Calculated properties

Task: estimate the r²SCAN+U result for Cr2F6In [No. 5] (at 300 K).
Answer: lattice thermal conductivity 0.80 W/(m K), isotopically pure lattice thermal conductivity 0.80 W/(m K), lattice thermal conductivity in 100 nm grains 0.76 W/(m K), lattice thermal diffusivity 0.37 mm²/s, isochoric heat capacity 2.13 MJ/(m³ K) and heat capacity weighted anharmonic linewidth percent of frequency 6.6

Q: What does r2SCAN give for Ge2Hf3 [No. 127] (at 600 K) (remark: metallic, and in good metals electrons carry most of the heat; by r2SCAN, their part is 16 W/(m K) at 300 K; the lattice part leaves out scattering by electrons, so may be too high)?
A: The lattice thermal conductivity (a) is 5.6 W/(m K), the lattice thermal conductivity (b) is 5.6 W/(m K) and the lattice thermal conductivity (c) is 6.1 W/(m K).